Simulation summary

LaRhSn2 (Cmcm) | r2SCAN meta-GGA | formation energy relative to the convex hull 26 meV per atom | cohesive energy 4.79 eV atom⁻¹ | density of states at the Fermi level 0.35 per eV per atom | band-structure Sommerfeld coefficient γ_band 3.24 mJ/(mol K²) | density 8.36 g/cm3 | formation energy with SOC -0.817 eV atom⁻¹
NbCo4Rh (F-43m, cubic) | r2SCAN meta-GGA | formation energy relative to the convex hull 8 meV per atom | cohesive energy 5.28 eV atom⁻¹ | density of states at the Fermi level 1.02 per eV per atom | band-structure Sommerfeld coefficient γ_band 14.40 mJ/(mol K²) | density 9.64 g/cm3
Fe2Rh5Al (Pbam, orthorhombic) | r2SCAN meta-GGA | formation energy relative to the convex hull 51 meV per atom | cohesive energy 5.39 eV atom⁻¹ | density of states at the Fermi level 0.58 per eV per atom | band-structure Sommerfeld coefficient γ_band 10.96 mJ/(mol K²) | density 10.05 g/cm3
Sc3Rh5Pd2P2 (I4/mmm, tetragonal) | r2SCAN meta-GGA | formation energy relative to the convex hull 41 meV per atom | cohesive energy 5.51 eV atom⁻¹ | density of states at the Fermi level 0.52 per eV per atom | band-structure Sommerfeld coefficient γ_band 14.9 mJ/(mol K²) | density 8.19 g/cm3
Hf3RhO (Cmcm, orthorhombic) | r2SCAN meta-GGA | formation energy relative to the convex hull 24 meV per atom | cohesive energy 6.99 eV atom⁻¹ | density of states at the Fermi level 0.41 per eV per atom | band-structure Sommerfeld coefficient γ_band 4.80 mJ/(mol K²) | density 13.39 g/cm3 | formation energy with SOC -1.512 eV atom⁻¹
HfTaMnFe (P4mm) | r2SCAN meta-GGA | formation energy relative to the convex hull 82 meV per atom | cohesive energy 5.64 eV atom⁻¹ | density of states at the Fermi level 0.25 per eV per atom | band-structure Sommerfeld coefficient γ_band 2.32 mJ/(mol K²) | density 13.23 g/cm3 | formation energy with SOC -0.101 eV atom⁻¹
LaIrZn2 (R3m, rhombohedral) | r2SCAN meta-GGA | formation energy relative to the convex hull 76 meV per atom | cohesive energy 4.00 eV atom⁻¹ | density of states at the Fermi level 0.62 per eV per atom | band-structure Sommerfeld coefficient γ_band 5.88 mJ/(mol K²) | density 9.23 g/cm3 | formation energy with SOC -0.486 eV atom⁻¹
YCu3Ga4 (P4/mmm, tetragonal) | r2SCAN meta-GGA | formation energy relative to the convex hull 77 meV per atom | cohesive energy 3.71 eV atom⁻¹ | density of states at the Fermi level 0.37 per eV per atom | band-structure Sommerfeld coefficient γ_band 6.88 mJ/(mol K²) | density 7.07 g/cm3
CuAu6Zn3 (P2_1/m, monoclinic) | r2SCAN meta-GGA | formation energy relative to the convex hull 17 meV per atom | cohesive energy 3.04 eV atom⁻¹ | density of states at the Fermi level 0.25 per eV per atom | band-structure Sommerfeld coefficient γ_band 5.8 mJ/(mol K²) | density 15.12 g/cm3 | formation energy with SOC -0.161 eV atom⁻¹
Ca3IrGa2 (Pnma, orthorhombic) | r2SCAN meta-GGA | formation energy relative to the convex hull 32 meV per atom | cohesive energy 3.72 eV atom⁻¹ | density of states at the Fermi level 0.62 per eV per atom | band-structure Sommerfeld coefficient γ_band 8.76 mJ/(mol K²) | density 4.84 g/cm3 | formation energy with SOC -0.537 eV atom⁻¹
Y3Sc4Rh4 (Immm, orthorhombic) | r2SCAN meta-GGA | formation energy relative to the convex hull 73 meV per atom | cohesive energy 5.28 eV atom⁻¹ | density of states at the Fermi level 0.67 per eV per atom | band-structure Sommerfeld coefficient γ_band 17.4 mJ/(mol K²) | density 6.05 g/cm3
Nb4V2Si3C3 (C2/c, monoclinic) | r2SCAN meta-GGA | formation energy relative to the convex hull 68 meV per atom | cohesive energy 6.59 eV atom⁻¹ | density of states at the Fermi level 0.45 per eV per atom | band-structure Sommerfeld coefficient γ_band 12.8 mJ/(mol K²) | density 6.34 g/cm3
MoCr2PtN (P4/mmm, tetragonal) | r2SCAN meta-GGA | formation energy relative to the convex hull 117 meV per atom | cohesive energy 5.03 eV atom⁻¹ | density of states at the Fermi level 0.60 per eV per atom | band-structure Sommerfeld coefficient γ_band 7.05 mJ/(mol K²) | density 10.75 g/cm3 | formation energy with SOC -0.417 eV atom⁻¹
Zr4Ir2In5 (P2/m) | r2SCAN meta-GGA | formation energy relative to the convex hull 31 meV per atom | cohesive energy 5.07 eV atom⁻¹ | density of states at the Fermi level 0.36 per eV per atom | band-structure Sommerfeld coefficient γ_band 9.3 mJ/(mol K²) | density 9.37 g/cm3 | formation energy with SOC -0.612 eV atom⁻¹
Sr2Au4InGe3 (P-4m2) | r2SCAN meta-GGA | formation energy relative to the convex hull 8 meV per atom | cohesive energy 3.67 eV atom⁻¹ | density of states at the Fermi level 0.38 per eV per atom | band-structure Sommerfeld coefficient γ_band 8.9 mJ/(mol K²) | density 9.68 g/cm3 | formation energy with SOC -0.557 eV atom⁻¹
Mg2In4Ga (P1) | r2SCAN meta-GGA | formation energy relative to the convex hull 72 meV per atom | cohesive energy 2.30 eV atom⁻¹ | density of states at the Fermi level 0.37 per eV per atom | band-structure Sommerfeld coefficient γ_band 6.16 mJ/(mol K²) | density 5.93 g/cm3
Mg6In5Al (Immm) | r2SCAN meta-GGA | formation energy relative to the convex hull 17 meV per atom | cohesive energy 2.26 eV atom⁻¹ | density of states at the Fermi level 0.35 per eV per atom | band-structure Sommerfeld coefficient γ_band 10.0 mJ/(mol K²) | density 4.69 g/cm3
CaMgPd2 (P4/mmm) | r2SCAN meta-GGA | formation energy relative to the convex hull 65 meV per atom | cohesive energy 3.63 eV atom⁻¹ | density of states at the Fermi level 0.30 per eV per atom | band-structure Sommerfeld coefficient γ_band 2.80 mJ/(mol K²) | density 6.23 g/cm3
Sc2PdAl (Fm-3m, cubic) | r2SCAN meta-GGA | formation energy relative to the convex hull 69 meV per atom | cohesive energy 4.58 eV atom⁻¹ | density of states at the Fermi level 0.57 per eV per atom | band-structure Sommerfeld coefficient γ_band 5.40 mJ/(mol K²) | density 4.92 g/cm3
BaSnSe2F (P4/nmm, tetragonal) | r2SCAN+rVV10 | formation energy relative to the convex hull 106 meV per atom | cohesive energy 4.33 eV atom⁻¹ | density of states at the Fermi level 0.31 per eV per atom | band-structure Sommerfeld coefficient γ_band 3.65 mJ/(mol K²) | density 5.72 g/cm3 | formation energy with SOC -1.932 eV atom⁻¹
Eu2Os2Si2B (C2/m) | r2SCAN meta-GGA | formation energy relative to the convex hull 0.0 meV per atom | cohesive energy 5.79 eV atom⁻¹ | density of states at the Fermi level 0.93 per eV per atom | band-structure Sommerfeld coefficient γ_band 15.33 mJ/(mol K²) | density 9.51 g/cm3 | formation energy with SOC -0.629 eV atom⁻¹
PtCu4Ag (P-1, triclinic) | r2SCAN meta-GGA | formation energy relative to the convex hull 87 meV per atom | cohesive energy 4.04 eV atom⁻¹ | density of states at the Fermi level 0.34 per eV per atom | band-structure Sommerfeld coefficient γ_band 4.80 mJ/(mol K²) | density 11.7 g/cm3 | formation energy with SOC -0.014 eV atom⁻¹
Hf3B2Bi (P6_3/mmc, hexagonal) | r2SCAN meta-GGA | formation energy relative to the convex hull 73 meV per atom | cohesive energy 6.20 eV atom⁻¹ | density of states at the Fermi level 0.26 per eV per atom | band-structure Sommerfeld coefficient γ_band 3.72 mJ/(mol K²) | density 12.07 g/cm3 | formation energy with SOC -0.565 eV atom⁻¹
Mg3Ag2In (P4/mmm, tetragonal) | r2SCAN meta-GGA | formation energy relative to the convex hull 6 meV per atom | cohesive energy 2.39 eV atom⁻¹ | density of states at the Fermi level 0.30 per eV per atom | band-structure Sommerfeld coefficient γ_band 4.26 mJ/(mol K²) | density 5.72 g/cm3